Calculated properties

r2SCAN meta-GGA gives ZrNiAs [P-6m2, hexagonal] a unit cell volume (3 atoms) of 47.91 Å³. r2SCAN meta-GGA predicts that Bi4FeS7 [C2/m] has a conventional cell volume (24 atoms) of 587.5 Å³ and a volume per atom of 24.48 Å³. BLYP gives Ca4PSe2Cl [I4/mmm] a unit cell volume (Z = 2) of 431.9 Å³ and a volume per atom of 27.00 Å³. DFT (PBEsol) predicts that ZrSe2 [I4_1/amd, tetragonal] has a unit cell volume (Z = 4) of 305.6 Å³ and a volume per atom of 25.46 Å³. r2SCAN meta-GGA predicts that Ni3Sn4 [C2/m, monoclinic] has a volume of the unit cell (14 atoms) of 248.8 Å³. r2SCAN meta-GGA gives InGa2AlSb4 [Pmm2] a unit cell volume of 244.0 Å³ and a number of formula units Z of 1. MS0 gives Cs2RbScF6 [Fm-3m, cubic] a cell volume V of 839.6 Å³, a number of atoms in the cell of 40 and a volume per atom of 20.99 Å³. WC gives In4LiF5 [R-3m, rhombohedral] a volume of the unit cell (hexagonal axes, Z = 3) of 464.8 Å³. SCAN predicts that PdGa [P2_13, cubic] has a unit-cell volume (Z = 4) of 116.3 Å³ and a volume per atom of 14.54 Å³. r2SCAN+rVV10 predicts that GaCrTeO6 [P4_2nm, tetragonal] has a unit-cell volume (18 atoms) of 185.8 Å³. r2SCAN meta-GGA gives Ir2ZnSi [Cmcm, orthorhombic] a unit cell volume (16 atoms) of 219.2 Å³. r2SCAN+U predicts that MoP2O7 [C2/c, monoclinic] has a volume of the unit cell (Z = 8) of 1006 Å³. PET-MAD-S 1.6+D3(BJ) (machine-learned potential) gives InBNP [P3m1] a conventional cell volume of 54.76 Å³ and a number of atoms in the cell of 4. DFT (PBE) gives Pt8In2P [P4/mmm, tetragonal] a cell volume (11 atoms) of 179.4 Å³. r2SCAN meta-GGA predicts that ScMo2B6 [P6/mmm, hexagonal] has a volume of the unit cell of 161.6 Å³, a number of atoms in the cell of 18 and a volume per atom of 8.976 Å³. DFT (PBEsol) gives SrTiO3 [P4mm] a cell volume (Z = 1) of 59.21 Å³. optB88-vdW gives In2Ga2P3Sb [Cmm2, orthorhombic] a unit cell volume of 417.3 Å³ and a number of formula units Z of 2. r2SCAN meta-GGA gives SrV3NSe4 [Amm2] a volume of the unit cell (18 atoms) of 385.2 Å³. DFT (PBEsol) predicts that Al3Co4Ag [P3m1, trigonal] has a volume of the conventional unit cell of 101.9 Å³ and a number of formula units Z of 1. r2SCAN meta-GGA gives rock-salt CaTe a cell volume V (8 atoms) of 260.8 Å³. r2SCAN meta-GGA gives W2GeSi3 [P4/nmm, tetragonal] a conventional cell volume of 165.8 Å³, a number of formula units Z of 2 and a volume per atom of 13.82 Å³. r2SCAN meta-GGA gives CaMgSiO4 [C2/c, monoclinic] a unit-cell volume (Z = 8) of 629.4 Å³ and a volume per atom of 11.24 Å³. r2SCAN meta-GGA gives Y2CS [P6_3/mmc, hexagonal] a volume of the conventional unit cell (Z = 2) of 153.9 Å³ and a volume per atom of 19.24 Å³. r2SCAN meta-GGA predicts that Gd2O2Te [I4/mmm, tetragonal] has a unit cell volume of 198.1 Å³ and a number of atoms in the cell of 10.